Simulation summary

formula & symmetry & method & min. optical phonon freq. at Γ (imag. as negative) [cm⁻¹] \\
\hline
PrSF & P4/nmm & GGA-PBEsol & 87.45 \\